{"formula": "Na5Lu6AuS12", "sg": "C2", "xc": "DFT-r2SCAN", "cell volume V (48 atoms) [Å³]": 1063}
{"formula": "Mn5Si3O12", "sg": "Ia-3d", "xc": "LAK", "cell volume V (Z = 8) [Å³]": 1685, "volume per atom [Å³]": 10.53}
{"formula": "C18H12N6NiS4", "sg": "P-1", "xc": "r2SCAN+rVV10", "cell volume V [Å³]": 498.4, "number of atoms in the cell": 41}
{"formula": "InBiS2", "sg": "R-3m", "xc": "DFT-r2SCAN", "cell volume V (hexagonal axes, Z = 3) [Å³]": 309.2}